{"formula": "Na₂CaP₄O₁₂", "sg": "P4/nbm, No. 125", "case": "evaluated at temperature T = 300 K", "xc": "r2SCAN", "lattice thermal conductivity (c) [W/(m K)]": 2.8}
{"formula": "PbFCl-type barium fluoroiodide", "case": "evaluated at temperature T = 600 K", "xc": "r2SCAN+rVV10", "lattice thermal conductivity (a) [W/(m K)]": 1.2, "lattice thermal conductivity (b) [W/(m K)]": 1.2, "lattice thermal conductivity (c) [W/(m K)]": 0.69}